PET-OMat-S (machine-learned potential) predicts that rhombohedral Rb2AuCl (space group R3m, rhombohedral) has a volume of the conventional unit cell (hexagonal axes, Z = 3) of 492.3 Å³.
r²SCAN gives orthorhombic TiRu3Al2 (space group Cmmm, orthorhombic) a volume of the conventional unit cell of 164.0 Å³ and a number of atoms in the cell of 12.
r2SCAN+rVV10 gives orthorhombic SrBr2Cl4 (space group Cmce, orthorhombic) a volume of the conventional unit cell of 1567 Å³ and a number of formula units Z of 8.
vdW-DF-cx gives monoclinic HfZrWN3 (space group C2, monoclinic) a volume of the conventional unit cell (Z = 2) of 134.5 Å³ and a volume per atom of 11.21 Å³.